WNi2Rh2 in #12
functional: DFT-r2SCAN
electric field gradient Vzz at Rh: -4.46 ×10²¹ V/m²
ηQ(Rh): 0.58

Cs2CeCu3F12 in R-3m
functional: r2SCAN+U
electric field gradient Vzz at Cs: -0.88 ×10²¹ V/m²
ηQ(Cs): 0.32
modulus of the cesium nuclear quadrupole coupling e²Qq/h: 0.073 MHz
highest-frequency Cs NQR line: 0.015 MHz
electric field gradient Vzz at Cu: -22.9 ×10²¹ V/m²
ηQ(Cu): 0.13

Y2RuZn in #123
functional: DFT-r2SCAN
electric field gradient Vzz at Y: 4.56 ×10²¹ V/m²
ηQ(Y): 0.53
electric field gradient Vzz at Ru: -3.88 ×10²¹ V/m²
ηQ(Ru): 0.00
modulus of the ruthenium nuclear quadrupole coupling e²Qq/h: 43.2 MHz
highest-frequency Ru NQR line: 13.0 MHz

Ti2Ta5 in #139
functional: DFT-r2SCAN
electric field gradient Vzz at Ti: 0.46 ×10²¹ V/m²
ηQ(Ti): 0.40
modulus of the titanium nuclear quadrupole coupling e²Qq/h: 2.77 MHz
highest-frequency Ti NQR line: 0.584 MHz

KReO4 in #88
functional: DFT-r2SCAN
electric field gradient Vzz at K: -0.81 ×10²¹ V/m²
ηQ(K): 0.00
modulus of the potassium nuclear quadrupole coupling e²Qq/h: 1.19 MHz
highest-frequency K NQR line: 0.593 MHz
electric field gradient Vzz at Re: 3.85 ×10²¹ V/m²
ηQ(Re): 0.00

CmZnAl3 in #107
functional: DFT-r2SCAN
electric field gradient Vzz at Zn: -0.07 ×10²¹ V/m²
ηQ(Zn): 0.00
modulus of the zinc nuclear quadrupole coupling e²Qq/h: 0.212 MHz
highest-frequency Zn NQR line: 0.064 MHz

FeCo3 in P4/nmm
functional: DFT-r2SCAN
electric field gradient Vzz at Fe: 0.43 ×10²¹ V/m²
ηQ(Fe): 0.00

BaMg2InGe in I4mm
functional: DFT-r2SCAN
electric field gradient Vzz at Ge: 6.81 ×10²¹ V/m²
ηQ(Ge): 0.00
modulus of the germanium nuclear quadrupole coupling e²Qq/h: 32.3 MHz
highest-frequency Ge NQR line: 5.38 MHz

Fr3Ru2O8 in #166
functional: DFT-r2SCAN
electric field gradient Vzz at Ru: 6.38 ×10²¹ V/m²
ηQ(Ru): 0.00
modulus of the ruthenium nuclear quadrupole coupling e²Qq/h: 70.9 MHz
highest-frequency Ru NQR line: 21.3 MHz

Ta3CSe3 in R-3
functional: r2SCAN+rVV10
electric field gradient Vzz at Se: -4.66 ×10²¹ V/m²
ηQ(Se): 0.09

MnInAlSe4 in I-4
functional: r2SCAN+rVV10
electric field gradient Vzz at Se: -16.6 ×10²¹ V/m²
ηQ(Se): 0.84

BiFeF6 in R-3
functional: r2SCAN+U
electric field gradient Vzz at Bi: -3.01 ×10²¹ V/m²
ηQ(Bi): 0.11
modulus of the bismuth nuclear quadrupole coupling e²Qq/h: 30.8 MHz
highest-frequency Bi NQR line: 5.12 MHz
electric field gradient Vzz at Fe: -0.56 ×10²¹ V/m²
ηQ(Fe): 0.02

LaTcSiN in #129
functional: DFT-r2SCAN
electric field gradient Vzz at La: -13.3 ×10²¹ V/m²
ηQ(La): 0.00
modulus of the lanthanum nuclear quadrupole coupling e²Qq/h: 66.2 MHz
highest-frequency La NQR line: 14.2 MHz
electric field gradient Vzz at Tc: 7.18 ×10²¹ V/m²
ηQ(Tc): 0.00

RbBi(SeO4)2 in #147
functional: DFT-r2SCAN
electric field gradient Vzz at Rb: 4.12 ×10²¹ V/m²
ηQ(Rb): 0.00
modulus of the rubidium nuclear quadrupole coupling e²Qq/h: 13.3 MHz
highest-frequency Rb NQR line: 6.65 MHz
electric field gradient Vzz at Bi: -6.42 ×10²¹ V/m²
ηQ(Bi): 0.00

Mg2MnPd6 in #136
functional: DFT-r2SCAN
electric field gradient Vzz at Mg: -0.28 ×10²¹ V/m²
ηQ(Mg): 0.72
modulus of the magnesium nuclear quadrupole coupling e²Qq/h: 1.36 MHz
highest-frequency Mg NQR line: 0.376 MHz
electric field gradient Vzz at Mn: 1.44 ×10²¹ V/m²
ηQ(Mn): 0.73

Ni5Ga2Sb in I4/mmm
functional: DFT-r2SCAN
electric field gradient Vzz at Ga: -4.15 ×10²¹ V/m²
ηQ(Ga): 0.00
modulus of the gallium nuclear quadrupole coupling e²Qq/h: 17.1 MHz
highest-frequency Ga NQR line: 8.57 MHz
electric field gradient Vzz at Sb: 4.05 ×10²¹ V/m²
ηQ(Sb): 0.00